Simulation summary

Formula; Symmetry; Functional; Result
TiIn7; Fm-3m, #225; OFR2; unit-cell volume (Z = 4) 735.6 Å³
Ti2NbO5; Pc; r2SCAN+U; "unit cell volume 350.4 Å³; number of formula units Z 4"
CsCa2Cl5; Cmcm, #63; r2SCAN+rVV10; "unit cell volume 1126 Å³; number of formula units Z 4"
Co2FeSi; Fm-3m, #225; HSEsol; cell volume V (16 atoms) 172.2 Å³
SrPd2Pt6Te; P6/mmm; r2SCAN meta-GGA; volume of the conventional unit cell (Z = 1) 181.0 Å³
Mo2STe3; Pmn21, #31; SCAN+rVV10; "cell volume V 282.8 Å³; number of atoms in the cell 12"
Cu2SnTe3; Imm2, #44; r2SCAN meta-GGA; unit cell volume (12 atoms) 344.5 Å³
NaCl-type MgTe; -; r2SCAN meta-GGA; "unit cell volume (Z = 4) 210.6 Å³; volume per atom 26.32 Å³"
IrPtSi4; P4/mmm, #123; DFT (PBE); "volume of the unit cell 95.59 Å³; number of formula units Z 1"
lillianite Pb3Bi2S6; -; optB88-vdW; conventional cell volume (Z = 4) 1165 Å³
Ba2Sr2Zr3O8Se2; I4/mmm; r2SCAN meta-GGA; "volume of the unit cell (Z = 2) 585.8 Å³; volume per atom 17.23 Å³"
RhGeO4; Cmmm, #65; vdW-DF3-opt1; unit cell volume (12 atoms) 119.7 Å³